Calculated properties

Within r2SCAN+rVV10 shifted to the HSE06 gap, AuCu2CsS2 (space group No. 12) is found to have a RI at 589 nm (7° from the c axis) of 2.18, a refractive index along the b axis at 589 nm of 2.55 and a refractive index at 589 nm nearly parallel to a* of 2.75.